When Sr2MgP2 in Cmc21, #36 is calculated with r²SCAN+rVV10, with polar phonons by Feynman's polaron, the Fröhlich polaron mass for electrons is 0.460 mₑ.